r2SCAN + SOC run on titanium antimonide TiSb2 in I4/mcm, No. 140, conduction-band electrons (remark: The undoped crystal's own electrons and holes change the coefficient by 10 μV/K or more up to 10²¹ per cm³ at 300 K, up to 10²¹ at 600 K and up to 10²¹ at 900 K, and the second set's often at heavier doping and lower temperature too. Those values hang on the overlap, and on giving electrons and holes the same relaxation time. HSE06 gives these bands no gap) finished: 600 K Seebeck coefficient when doped to 1e+18 carriers per cubic centimeter = -27 μV/K, 600 K Seebeck coefficient when doped to 1e+19 carriers per cubic centimeter = -27 μV/K, 600 K Seebeck coefficient when doped to 1e+20 carriers per cubic centimeter = -32 μV/K, 600 K Seebeck coefficient when doped to 1e+21 carriers per cubic centimeter = -54 μV/K
r2SCAN + SOC run on magnesium tungsten oxide MgWO4 in P2/c, No. 13, conduction-band electrons finished: 600 K Seebeck coefficient when doped to 1e+18 carriers per cubic centimeter = -744 μV/K, 600 K Seebeck coefficient when doped to 1e+19 carriers per cubic centimeter = -546 μV/K, 600 K Seebeck coefficient when doped to 1e+20 carriers per cubic centimeter = -349 μV/K, 600 K Seebeck coefficient when doped to 1e+21 carriers per cubic centimeter = -163 μV/K
HSE06 + SOC run on calcium tantalum oxide Ca3Ta2O8 in C2/c, No. 15, p-type transport finished: 600 K Seebeck coefficient when doped to 1e+18 carriers per cubic centimeter = 757 μV/K, 600 K Seebeck coefficient when doped to 1e+19 carriers per cubic centimeter = 558 μV/K, 600 K Seebeck coefficient when doped to 1e+20 carriers per cubic centimeter = 359 μV/K, 600 K Seebeck coefficient when doped to 1e+21 carriers per cubic centimeter = 151 μV/K
HSE06 + SOC run on Ru-Ga compound RuGa3 in P42/mnm, No. 136, p-type transport finished: 600 K Seebeck coefficient when doped to 1e+18 carriers per cubic centimeter = 574 μV/K, 600 K Seebeck coefficient when doped to 1e+19 carriers per cubic centimeter = 378 μV/K, 600 K Seebeck coefficient when doped to 1e+20 carriers per cubic centimeter = 193 μV/K, 600 K Seebeck coefficient when doped to 1e+21 carriers per cubic centimeter = 83 μV/K
r2SCAN + SOC run on Ba2LuBiO6 in R-3, electrons finished: 600 K Seebeck coefficient when doped to 1e+18 carriers per cubic centimeter = -473 μV/K, 600 K Seebeck coefficient when doped to 1e+19 carriers per cubic centimeter = -281 μV/K, 600 K Seebeck coefficient when doped to 1e+20 carriers per cubic centimeter = -140 μV/K, 600 K Seebeck coefficient when doped to 1e+21 carriers per cubic centimeter = -70 μV/K
HSE06 + SOC run on beta′-MoO3, p-type transport finished: 600 K Seebeck coefficient when doped to 1e+18 carriers per cubic centimeter = 773 μV/K, 600 K Seebeck coefficient when doped to 1e+19 carriers per cubic centimeter = 574 μV/K, 600 K Seebeck coefficient when doped to 1e+20 carriers per cubic centimeter = 376 μV/K, 600 K Seebeck coefficient when doped to 1e+21 carriers per cubic centimeter = 178 μV/K
r2SCAN + SOC run on SrSi2-type BaSi2, p-type transport (remark: The undoped crystal's own electrons and holes change the coefficient by 10 μV/K or more up to 10¹⁸ per cm³ at 300 K, up to 10²⁰ at 600 K and up to 10²⁰ at 900 K, and the second set's often at heavier doping and lower temperature too. Those values hang on the gap, and on giving electrons and holes the same relaxation time. r2SCAN usually makes a gap too narrow. HSE06 gives these bands a gap of 0.36 eV) finished: 600 K Seebeck coefficient when doped to 1e+18 carriers per cubic centimeter = 136 μV/K, 600 K Seebeck coefficient when doped to 1e+19 carriers per cubic centimeter = 159 μV/K, 600 K Seebeck coefficient when doped to 1e+20 carriers per cubic centimeter = 170 μV/K, 600 K Seebeck coefficient when doped to 1e+21 carriers per cubic centimeter = 42 μV/K
HSE06 + SOC run on Cs(NH3)NH2 in Pnma, electrons finished: 600 K Seebeck coefficient when doped to 1e+18 carriers per cubic centimeter = -475 μV/K, 600 K Seebeck coefficient when doped to 1e+19 carriers per cubic centimeter = -280 μV/K, 600 K Seebeck coefficient when doped to 1e+20 carriers per cubic centimeter = -111 μV/K
r2SCAN + SOC run on barium chromium oxide Ba3CrO6 in Cmc21, No. 36, conduction-band electrons (remark: The undoped crystal's own electrons and holes change the coefficient by 10 μV/K or more up to 10¹⁹ per cm³ at 600 K and up to 10²⁰ at 900 K, and the second set's often at heavier doping and lower temperature too. Those values, of which some even have their sign reversed, hang on the gap, and on giving electrons and holes the same relaxation time. r2SCAN usually makes a gap too narrow. HSE06 gives these bands a gap of 1.86 eV; The electrons are so heavy that they may hop rather than move in bands, which the calculation assumes) finished: 600 K Seebeck coefficient when doped to 1e+18 carriers per cubic centimeter = -125 μV/K, 600 K Seebeck coefficient when doped to 1e+19 carriers per cubic centimeter = -610 μV/K, 600 K Seebeck coefficient when doped to 1e+20 carriers per cubic centimeter = -423 μV/K, 600 K Seebeck coefficient when doped to 1e+21 carriers per cubic centimeter = -223 μV/K
r2SCAN + SOC run on copper magnesium tin telluride Cu2MgSnTe4 in I-4, No. 82, conduction-band electrons (remark: The undoped crystal's own electrons and holes change the coefficient by 10 μV/K or more up to 10¹⁹ per cm³ at 300 K, up to 10¹⁹ at 600 K and up to 10²⁰ at 900 K, and the second set's often at heavier doping and lower temperature too. Those values hang on the gap, and on giving electrons and holes the same relaxation time. r2SCAN usually makes a gap too narrow. HSE06 gives these bands a gap of 0.54 eV) finished: 600 K Seebeck coefficient when doped to 1e+18 carriers per cubic centimeter = -68 μV/K, 600 K Seebeck coefficient when doped to 1e+19 carriers per cubic centimeter = -119 μV/K, 600 K Seebeck coefficient when doped to 1e+20 carriers per cubic centimeter = -125 μV/K, 600 K Seebeck coefficient when doped to 1e+21 carriers per cubic centimeter = -62 μV/K
r2SCAN + SOC run on barium silver titanium sulfide BaAg2TiS4 in I222, No. 23, conduction-band electrons (remark: The undoped crystal's own electrons and holes change the coefficient by 10 μV/K or more up to 10¹⁸ per cm³ at 600 K and up to 10¹⁹ at 900 K, and the second set's often at heavier doping and lower temperature too. Those values, of which some even have their sign reversed, hang on the gap, and on giving electrons and holes the same relaxation time. r2SCAN usually makes a gap too narrow. HSE06 gives these bands a gap of 1.25 eV) finished: 600 K Seebeck coefficient when doped to 1e+18 carriers per cubic centimeter = -474 μV/K, 600 K Seebeck coefficient when doped to 1e+19 carriers per cubic centimeter = -445 μV/K, 600 K Seebeck coefficient when doped to 1e+20 carriers per cubic centimeter = -257 μV/K, 600 K Seebeck coefficient when doped to 1e+21 carriers per cubic centimeter = -113 μV/K
HSE06 + SOC run on Mg6HfO8 in Fm-3m, electrons finished: 600 K Seebeck coefficient when doped to 1e+18 carriers per cubic centimeter = -456 μV/K, 600 K Seebeck coefficient when doped to 1e+19 carriers per cubic centimeter = -262 μV/K, 600 K Seebeck coefficient when doped to 1e+20 carriers per cubic centimeter = -97 μV/K
HSE06 + SOC run on In2SSe3Zn in P1, No. 1, p-type transport finished: 600 K Seebeck coefficient when doped to 1e+18 carriers per cubic centimeter = 604 μV/K, 600 K Seebeck coefficient when doped to 1e+19 carriers per cubic centimeter = 409 μV/K, 600 K Seebeck coefficient when doped to 1e+20 carriers per cubic centimeter = 233 μV/K, 600 K Seebeck coefficient when doped to 1e+21 carriers per cubic centimeter = 102 μV/K
HSE06 + SOC run on ZnVAsO6 in P-31c, holes finished: 600 K Seebeck coefficient when doped to 1e+18 carriers per cubic centimeter = 790 μV/K, 600 K Seebeck coefficient when doped to 1e+19 carriers per cubic centimeter = 592 μV/K, 600 K Seebeck coefficient when doped to 1e+20 carriers per cubic centimeter = 393 μV/K, 600 K Seebeck coefficient when doped to 1e+21 carriers per cubic centimeter = 196 μV/K
HSE06 + SOC run on alpha-CaO8P2Zn2, p-type transport (remark: The holes are so heavy that they may hop rather than move in bands, which the calculation assumes) finished: 600 K Seebeck coefficient when doped to 1e+18 carriers per cubic centimeter = 761 μV/K, 600 K Seebeck coefficient when doped to 1e+19 carriers per cubic centimeter = 563 μV/K, 600 K Seebeck coefficient when doped to 1e+20 carriers per cubic centimeter = 364 μV/K, 600 K Seebeck coefficient when doped to 1e+21 carriers per cubic centimeter = 162 μV/K
HSE06 + SOC run on As7Ga8N in F-43m, No. 216, conduction-band electrons finished: 600 K Seebeck coefficient when doped to 1e+18 carriers per cubic centimeter = -11 μV/K, 600 K Seebeck coefficient when doped to 1e+19 carriers per cubic centimeter = -24 μV/K, 600 K Seebeck coefficient when doped to 1e+20 carriers per cubic centimeter = -74 μV/K
HSE06 + SOC run on zircon-type AsO4Sc, conduction-band electrons finished: 600 K Seebeck coefficient when doped to 1e+18 carriers per cubic centimeter = -510 μV/K, 600 K Seebeck coefficient when doped to 1e+19 carriers per cubic centimeter = -315 μV/K, 600 K Seebeck coefficient when doped to 1e+20 carriers per cubic centimeter = -144 μV/K, 600 K Seebeck coefficient when doped to 1e+21 carriers per cubic centimeter = -75 μV/K
HSE06 + SOC run on příbramite (CuSbSe2) in Pnma, electrons finished: 600 K Seebeck coefficient when doped to 1e+18 carriers per cubic centimeter = -674 μV/K, 600 K Seebeck coefficient when doped to 1e+19 carriers per cubic centimeter = -476 μV/K, 600 K Seebeck coefficient when doped to 1e+20 carriers per cubic centimeter = -283 μV/K, 600 K Seebeck coefficient when doped to 1e+21 carriers per cubic centimeter = -110 μV/K
r2SCAN + SOC run on La2AuP2O in C2/m, holes (remark: The undoped crystal's own electrons and holes change the coefficient by 10 μV/K or more up to 10¹⁹ per cm³ at 300 K, up to 10²⁰ at 600 K and up to 10²⁰ at 900 K, and the second set's often at heavier doping and lower temperature too. Those values, of which some even have their sign reversed, hang on the gap, and on giving electrons and holes the same relaxation time. r2SCAN usually makes a gap too narrow. HSE06 gives these bands a gap of 0.18 eV) finished: 600 K Seebeck coefficient when doped to 1e+18 carriers per cubic centimeter = -29 μV/K, 600 K Seebeck coefficient when doped to 1e+19 carriers per cubic centimeter = -14 μV/K, 600 K Seebeck coefficient when doped to 1e+20 carriers per cubic centimeter = 87 μV/K, 600 K Seebeck coefficient when doped to 1e+21 carriers per cubic centimeter = 26 μV/K
r2SCAN + SOC run on bismuth aluminum oxide BiAlO3 in R3m, No. 160, p-type transport finished: 600 K Seebeck coefficient when doped to 1e+18 carriers per cubic centimeter = 677 μV/K, 600 K Seebeck coefficient when doped to 1e+19 carriers per cubic centimeter = 480 μV/K, 600 K Seebeck coefficient when doped to 1e+20 carriers per cubic centimeter = 291 μV/K, 600 K Seebeck coefficient when doped to 1e+21 carriers per cubic centimeter = 167 μV/K
r2SCAN + SOC run on copper mercury tin sulfide Cu2HgSnS4 in I-42m, No. 121, p-type transport (remark: The undoped crystal's own electrons and holes change the coefficient by 10 μV/K or more up to 10¹⁹ per cm³ at 300 K, up to 10²⁰ at 600 K and up to 10²⁰ at 900 K, and the second set's often at heavier doping and lower temperature too. Those values, of which some even have their sign reversed, hang on the gap, and on giving electrons and holes the same relaxation time. r2SCAN usually makes a gap too narrow. HSE06 gives these bands a gap of 0.70 eV) finished: 600 K Seebeck coefficient when doped to 1e+18 carriers per cubic centimeter = -46 μV/K, 600 K Seebeck coefficient when doped to 1e+19 carriers per cubic centimeter = 13 μV/K, 600 K Seebeck coefficient when doped to 1e+20 carriers per cubic centimeter = 236 μV/K, 600 K Seebeck coefficient when doped to 1e+21 carriers per cubic centimeter = 126 μV/K
HSE06 + SOC run on PtN2 in Pa-3, electrons finished: 600 K Seebeck coefficient when doped to 1e+18 carriers per cubic centimeter = -791 μV/K, 600 K Seebeck coefficient when doped to 1e+19 carriers per cubic centimeter = -593 μV/K, 600 K Seebeck coefficient when doped to 1e+20 carriers per cubic centimeter = -400 μV/K, 600 K Seebeck coefficient when doped to 1e+21 carriers per cubic centimeter = -231 μV/K
HSE06 + SOC run on Cu3SeTaTe3 in R3m, No. 160, p-type transport finished: 600 K Seebeck coefficient when doped to 1e+18 carriers per cubic centimeter = 479 μV/K, 600 K Seebeck coefficient when doped to 1e+19 carriers per cubic centimeter = 285 μV/K, 600 K Seebeck coefficient when doped to 1e+20 carriers per cubic centimeter = 128 μV/K, 600 K Seebeck coefficient when doped to 1e+21 carriers per cubic centimeter = 73 μV/K
r2SCAN + SOC run on calcium tantalum niobium oxide CaTaNbO6 in P-31c, No. 163, conduction-band electrons (remark: The electrons are so heavy that they may hop rather than move in bands, which the calculation assumes) finished: 600 K Seebeck coefficient when doped to 1e+18 carriers per cubic centimeter = -842 μV/K, 600 K Seebeck coefficient when doped to 1e+19 carriers per cubic centimeter = -644 μV/K, 600 K Seebeck coefficient when doped to 1e+20 carriers per cubic centimeter = -446 μV/K, 600 K Seebeck coefficient when doped to 1e+21 carriers per cubic centimeter = -252 μV/K
HSE06 + SOC run on potassium copper chloride K2CuCl3 in Pnma, No. 62, p-type transport finished: 600 K Seebeck coefficient when doped to 1e+18 carriers per cubic centimeter = 807 μV/K, 600 K Seebeck coefficient when doped to 1e+19 carriers per cubic centimeter = 609 μV/K, 600 K Seebeck coefficient when doped to 1e+20 carriers per cubic centimeter = 411 μV/K, 600 K Seebeck coefficient when doped to 1e+21 carriers per cubic centimeter = 214 μV/K
HSE06 + SOC run on lithium tantalum oxide LiTaO3 in Cmcm, No. 63, conduction-band electrons finished: 600 K Seebeck coefficient when doped to 1e+18 carriers per cubic centimeter = -582 μV/K, 600 K Seebeck coefficient when doped to 1e+19 carriers per cubic centimeter = -385 μV/K, 600 K Seebeck coefficient when doped to 1e+20 carriers per cubic centimeter = -202 μV/K, 600 K Seebeck coefficient when doped to 1e+21 carriers per cubic centimeter = -66 μV/K
HSE06 run on cesium samarium sulfide CsSmS2 in R-3m, No. 166, conduction-band electrons finished: 600 K Seebeck coefficient when doped to 1e+18 carriers per cubic centimeter = -605 μV/K, 600 K Seebeck coefficient when doped to 1e+19 carriers per cubic centimeter = -407 μV/K, 600 K Seebeck coefficient when doped to 1e+20 carriers per cubic centimeter = -216 μV/K, 600 K Seebeck coefficient when doped to 1e+21 carriers per cubic centimeter = -70 μV/K
HSE06 + SOC run on monoclinic Nb2O6Sr, p-type transport (remark: The holes are so heavy that they may hop rather than move in bands, which the calculation assumes) finished: 600 K Seebeck coefficient when doped to 1e+18 carriers per cubic centimeter = 822 μV/K, 600 K Seebeck coefficient when doped to 1e+19 carriers per cubic centimeter = 623 μV/K, 600 K Seebeck coefficient when doped to 1e+20 carriers per cubic centimeter = 425 μV/K, 600 K Seebeck coefficient when doped to 1e+21 carriers per cubic centimeter = 226 μV/K
HSE06 + SOC run on C12H12F4O8Zn in P-1, No. 2, conduction-band electrons finished: 600 K Seebeck coefficient when doped to 1e+18 carriers per cubic centimeter = -707 μV/K, 600 K Seebeck coefficient when doped to 1e+19 carriers per cubic centimeter = -508 μV/K, 600 K Seebeck coefficient when doped to 1e+20 carriers per cubic centimeter = -309 μV/K, 600 K Seebeck coefficient when doped to 1e+21 carriers per cubic centimeter = -101 μV/K
HSE06 + SOC run on CO8Rb3V in Cm, No. 8, conduction-band electrons (remark: The electrons are so heavy that they may hop rather than move in bands, which the calculation assumes) finished: 600 K Seebeck coefficient when doped to 1e+18 carriers per cubic centimeter = -760 μV/K, 600 K Seebeck coefficient when doped to 1e+19 carriers per cubic centimeter = -562 μV/K, 600 K Seebeck coefficient when doped to 1e+20 carriers per cubic centimeter = -363 μV/K, 600 K Seebeck coefficient when doped to 1e+21 carriers per cubic centimeter = -160 μV/K
HSE06 + SOC run on yttrium hafnium oxide Y4Hf3O12 in P-1, No. 2, p-type transport (remark: The holes are so heavy that they may hop rather than move in bands, which the calculation assumes) finished: 600 K Seebeck coefficient when doped to 1e+18 carriers per cubic centimeter = 813 μV/K, 600 K Seebeck coefficient when doped to 1e+19 carriers per cubic centimeter = 614 μV/K, 600 K Seebeck coefficient when doped to 1e+20 carriers per cubic centimeter = 416 μV/K, 600 K Seebeck coefficient when doped to 1e+21 carriers per cubic centimeter = 220 μV/K
r2SCAN + SOC run on GeSb2Se4 in R3m, No. 160, p-type transport (remark: The undoped crystal's own electrons and holes change the coefficient by 10 μV/K or more up to 10¹⁹ per cm³ at 300 K, up to 10²⁰ at 600 K and up to 10²⁰ at 900 K, and the second set's often at heavier doping and lower temperature too. Those values, of which some even have their sign reversed, hang on the gap, and on giving electrons and holes the same relaxation time. r2SCAN usually makes a gap too narrow. HSE06 gives these bands a gap of 0.08 eV) finished: 600 K Seebeck coefficient when doped to 1e+18 carriers per cubic centimeter = 36 μV/K, 600 K Seebeck coefficient when doped to 1e+19 carriers per cubic centimeter = 78 μV/K, 600 K Seebeck coefficient when doped to 1e+20 carriers per cubic centimeter = 136 μV/K, 600 K Seebeck coefficient when doped to 1e+21 carriers per cubic centimeter = 51 μV/K